Computed values

cubic AuAgRb2 [Fm-3m] / r2SCAN / cell volume (Z = 4): 575.8 Å³
tetragonal NpCl4 [I4_1/amd] / PBEsol / cell volume (Z = 4): 503.0 Å³ / volume per atom: 25.15 Å³
orthorhombic ZnCu2SiS4 [Pmn2_1] / MACE-MPA-0 (machine-learned potential) / cell volume (Z = 2): 295.9 Å³
TaNb5Sb6 [Cm] / SevenNet-0 (machine-learned potential) (remark: doubtful: it relaxed to a cell whose proportions differ from the given one's by over 8%) / cell volume: 521.1 Å³ / number of formula units Z: 2